We ran r2SCAN+U on TaNpTlO6 in Imma, No. 74 and found that its number of electrons in occupied 6s states per Tl atom is 1.9, its band center ε_6s − E_VBM of occupied Tl states is -3.16 eV, its number of electrons in occupied 6p states per Tl atom is 0.3, its band center ε_6p − E_VBM of occupied Tl states is -2.59 eV, its number of electrons in occupied 6d states per Np atom is 1.6 and its band center ε_6d − E_VBM of occupied Np states is -3.37 eV.
When VIr5Ga4 in P4/mmm is calculated with r²SCAN, the number of electrons in occupied 3d states per V atom is 3.8, the occupied V 3d band center relative to the Fermi level is -2.42 eV, the number of electrons in occupied 5d states per Ir atom is 8.1, the occupied Ir 5d band center relative to the Fermi level is -3.37 eV, the number of electrons in occupied 4s states per Ga atom is 1.0 and the occupied Ga 4s band center relative to the Fermi level is -8.50 eV.
We ran r²SCAN on Pt2Sc in Pnma, No. 62 and found that its number of electrons in occupied 3d states per Sc atom is 1.8, its occupied Sc 3d band center relative to the Fermi level is -3.12 eV, its number of electrons in occupied 5d states per Pt atom is 9.0 and its occupied Pt 5d band center relative to the Fermi level is -3.46 eV.
We ran r²SCAN on Sn4Th5 in P6_3/mcm, No. 193 and found that its number of electrons in occupied 6d states per Th atom is 2.9, its occupied Th 6d band center relative to the Fermi level is -1.67 eV, its number of electrons in occupied 5f states per Th atom is 0.4, its occupied Th 5f band center relative to the Fermi level is -1.09 eV, its number of electrons in occupied 5s states per Sn atom is 1.3 and its occupied Sn 5s band center relative to the Fermi level is -7.12 eV.
We ran r²SCAN on KYTe2O6 in Pnma, No. 62 and found that its number of electrons in occupied 3p states per K atom is 6.0, its band center ε_3p − E_VBM of occupied K states is -11.73 eV, its number of electrons in occupied 4d states per Y atom is 1.2, its band center ε_4d − E_VBM of occupied Y states is -3.03 eV, its number of electrons in occupied 5s states per Te atom is 1.3 and its band center ε_5s − E_VBM of occupied Te states is -8.06 eV.
We ran r²SCAN on Al12Mg16Sr in R3m, No. 160 and found that its number of electrons in occupied 3p states per Al atom is 3.0 and its occupied Al 3p band center relative to the Fermi level is -3.07 eV.
When V3Ti in P4/nmm, No. 129 is calculated with r²SCAN, the number of electrons in occupied 3d states per Ti atom is 3.0, the occupied Ti 3d band center relative to the Fermi level is -1.26 eV, the number of electrons in occupied 3d states per V atom is 4.0 and the occupied V 3d band center relative to the Fermi level is -1.60 eV.
When luzonite AlGa3As4 in P-43m, No. 215 is calculated with r²SCAN, the number of electrons in occupied 4p states per As atom is 3.7 and the band center ε_4p − E_VBM of occupied As states is -2.89 eV.